PBEsol+DMFT gives Hf$_9$Ta$_2$NbO$_3$ (space group P$\bar{3}$m1) (-1.5% uniaxial strain parallel to [0001]) a Sommerfeld parameter γ of 20.70 mJ/(mol K²).